Simulation summary

rMS-RPBEl gives Nb2CSi (space group Pmm2) a conventional cell volume of 57.82 Å³ and a number of atoms in the cell of 4.

DFT-PBEsol gives K2TiF4Cl2 (space group C2/m, No. 12) a unit cell volume (18 atoms) of 346.0 Å³ and a volume per atom of 19.22 Å³.

DFT-r2SCAN predicts that LaPtAlO6 (space group P312) has a conventional cell volume of 116.3 Å³ and a number of atoms in the cell of 9.

r2SCAN+rVV10 predicts that B2 YIr has a volume of the conventional unit cell (Z = 1) of 39.44 Å³ and a volume per atom of 19.72 Å³.

DFT-PBEsol gives MnP (manganese phosphide) (space group P63/mmc, No. 194) (remark: not the ground state; doubtful: it relaxed to a cell whose proportions differ from the given one's by over 8%) a volume of the conventional unit cell (Z = 2) of 48.21 Å³.

r2SCAN+rVV10 predicts that NaSnP (space group R3m, No. 160) has a unit cell volume (hexagonal axes) of 228.1 Å³ and a number of atoms in the cell of 9.

WC predicts that ZnAu2Sn (space group Fm-3m, No. 225) has a cell volume V of 298.1 Å³ and a number of atoms in the cell of 16.

DFT-r2SCAN gives ScHf6N8 (space group Fm-3m, No. 225) a cell volume of 721.8 Å³ and a number of formula units Z of 4.